DFT results

We ran r2SCAN meta-GGA on the yttrium zinc selenide Y₅Zn₂Se₂ (space group Cmce, orthorhombic) and found that its average Bader volume per Y atom is 18.1 Å^3, its average Bader volume per Zn atom is 30.8 Å^3 and its average Bader volume per Se atom is 33.2 Å^3.